Y3Au2In9 (space group Immm) by r²SCAN -> absorption of a small sphere in water (400 to 700 nm) 11 μm²/μm³, absorption of a small sphere in water (700 to 1350 nm) 3.6 μm²/μm³